Task: estimate the DFT (r2SCAN) result for Ga2CuSc in Cmcm, No. 63.
Answer: distance to the convex hull 44 meV/atom, cohesive energy of the solid 3.87 eV/atom, DOS(EF) 0.43 per eV per atom, γ_band 4.08 mJ/(mol K²) and volumetric mass density 6.27 g/cm3